Computed values

[PBE] Ti2Ta2Cu3 (space group P6/mmm): total spin moment per formula unit = 0.00 μB
[r2SCAN] Ta2CrMn (space group Fm-3m): total spin moment per formula unit = 0.7 μB
[r2SCAN] MgMnRh₂ (space group P4/mmm, #123): total spin moment per formula unit = 0.00 μB
[r2SCAN] Zn₂BeH₂F₄ (space group C2, #5): total spin moment per formula unit = 0.00 μB
[r2SCAN] InAl3As4 (space group P-43m): total spin moment per formula unit = 0.00 μB
[r2SCAN] RaBa(CO3)2 (space group R3m): total spin moment per formula unit = 0.00 μB
[r2SCAN+rVV10] WSi₂N₄ (space group R3m, #160): total spin moment per formula unit = 0.00 μB
[r2SCAN] ZrCo₆Al₅ (space group Cmmm, #65): total spin moment per formula unit = 0.00 μB
[r2SCAN+rVV10] CsNaPtSb₂ (space group Cmcm, #63): total spin moment per formula unit = 0.00 μB
[r2SCAN] MgMoCo (space group P63/mmc): total spin moment per formula unit = 0.00 μB
[r2SCAN+rVV10] Tl2GeS3 (space group P-1): total spin moment per formula unit = 0.00 μB
[r2SCAN+D4] RhPo₃ (space group Pnma, #62): total spin moment per formula unit = 0.00 μB
[r2SCAN] La₂Ni₂Cd (space group Cmmm, #65): total spin moment per formula unit = 0.00 μB
[PBE] HfIrPt (space group P6₃/mmc, #194): total spin moment per formula unit = 0.00 μB
[PBE] RuSe2 (space group Pa-3): total spin moment per formula unit = 0.00 μB
[PBEsol] LaPd₂Ga (space group Pnma, #62): total spin moment per formula unit = 0.00 μB